DFT results

cubic double perovskite UZnBa2O6
functional: HSE06
theoretical direct band gap: 3.73 eV
theoretical SOC-corrected band gap: 3.37 eV
volumetric mass density: 7.58 g cm⁻³
energy above the convex hull of competing phases: 39 meV atom⁻¹

FrV2S4 (Pnnm)
functional: r2SCAN
theoretical direct band gap: 0.62 eV
theoretical SOC-corrected band gap: 0.27 eV

Bi6PbTe10 (No. 166)
functional: HSE06
theoretical direct band gap: 0.84 eV
theoretical SOC-corrected band gap: 0.10 eV
theoretical minimum direct band gap with spin-orbit coupling: 0.10 eV

MgTi2O4 (I41/a)
functional: r2SCAN+U
theoretical direct band gap: 1.20 eV

CuHo2KSe4 (No. 63)
functional: HSE06
remark: 4f levels left out
theoretical direct band gap: 1.91 eV

ordered SrSe0.5S0.5 (No. 129)
functional: HSE06
theoretical direct band gap: 3.14 eV
theoretical SOC-corrected band gap: 3.01 eV
theoretical minimum direct band gap with spin-orbit coupling: 3.01 eV

FeF3·9H2O (No. 146)
functional: HSE06
theoretical direct band gap: 5.11 eV

Bi4Au3La3 (No. 220)
functional: HSE06
theoretical direct band gap: 0.77 eV
theoretical SOC-corrected band gap: 0.46 eV